DFT results

Crystal, Space group, Theory, Remark, Result
CaRh6GeBi3, No. 187, r2SCAN, -, ρ 11.11 g cm⁻³; energy relative to the most stable decomposition products 49 meV atom⁻¹; atomisation energy per atom 4.49 eV atom⁻¹; density of states at the Fermi energy 0.43 per eV per atom
amorphous As19Te81, -, r²SCAN+rVV10, a learned potential made the glass, mass density 5.593 g cm⁻³; mean coordination number ⟨r⟩ 2.38; average bond distance 2.761 Å; energy of formation 0.122 eV atom⁻¹
BaMgAsH, No. 129, r2SCAN, -, ρ 4.25 g cm⁻³; energy relative to the most stable decomposition products -31 meV atom⁻¹; atomisation energy per atom 3.23 eV atom⁻¹
Ga2SnO4, No. 40, r2SCAN, -, ρ 5.12 g cm⁻³; energy relative to the most stable decomposition products 69 meV atom⁻¹; atomisation energy per atom 4.72 eV atom⁻¹
Sc8WN10, C2/m, r2SCAN, -, ρ 5.14 g cm⁻³; atomisation energy per atom 6.49 eV atom⁻¹
non-crystalline germanium niobium tantalum hafnium oxide (Ge0.3Nb0.26Ta0.24Hf0.2O2.25), -, r²SCAN+rVV10, a learned potential made the glass, mass density 5.83 g cm⁻³
TaV5, No. 164, r2SCAN, -, ρ 8.522 g cm⁻³; avg. NN distance rNN 2.581 Å; lattice parameter a 4.302 Å; cell length c 5.297 Å; mean bond length between the Ta site and its 8 nearest neighbours 2.659 Å
glassy zinc silicon oxide (Si/(Zn+Si) = 0.3), -, r²SCAN+rVV10, a learned potential made the glass, mass density 4.35 g cm⁻³
CaHfO3, Cmcm, r2SCAN, -, ρ 7.12 g cm⁻³; energy relative to the most stable decomposition products 65 meV atom⁻¹; atomisation energy per atom 6.98 eV atom⁻¹
CaPuPb6, Fm-3m, r2SCAN, -, ρ 10.87 g cm⁻³; energy relative to the most stable decomposition products 5 meV atom⁻¹; atomisation energy per atom 3.15 eV atom⁻¹
Hf3Hg2C2, No. 166, SCAN, -, ρ 13.98 g cm⁻³; density of states at the Fermi energy 0.31 per eV per atom
BaPdIn6, No. 123, r2SCAN, -, ρ 7.28 g cm⁻³; energy relative to the most stable decomposition products 12 meV atom⁻¹; atomisation energy per atom 3.06 eV atom⁻¹; density of states at the Fermi energy 0.30 per eV per atom
Zr6Nb3C2N7, No. 187, r2SCAN, -, ρ 7.42 g cm⁻³; energy relative to the most stable decomposition products 49 meV atom⁻¹; atomisation energy per atom 7.22 eV atom⁻¹; density of states at the Fermi energy 0.11 per eV per atom
MnZn4Cd2, No. 139, r2SCAN, not the ground state, ρ 7.337 g cm⁻³; avg. NN distance rNN 2.747 Å; lattice parameter a 5.494 Å; cell length c 8.119 Å; mean bond length between the Mn site and its 12 nearest neighbours 2.788 Å
CrGe4, No. 65, r2SCAN, -, ρ 6.57 g cm⁻³; energy relative to the most stable decomposition products 69 meV atom⁻¹; atomisation energy per atom 3.74 eV atom⁻¹; density of states at the Fermi energy 0.15 per eV per atom
La5Ru2Ir, No. 140, r2SCAN, -, ρ 8.70 g cm⁻³